DFT results

Formula, Space group, Method, Result
Rh4Mg4Ca3, Immm, r2SCAN, energy above hull 92 meV/atom; cohesive energy 3.50 eV/atom; states at Fermi level 0.42 per eV per atom; unenhanced Sommerfeld coefficient 10.8 mJ/(mol K²); density 4.65 g/cm³
GaIr2Mg3Ca2, Cm, r2SCAN, energy above hull 37 meV/atom; cohesive energy 3.75 eV/atom; states at Fermi level 0.50 per eV per atom; unenhanced Sommerfeld coefficient 9.36 mJ/(mol K²); density 5.91 g/cm³; formation energy with spin-orbit coupling -0.433 eV/atom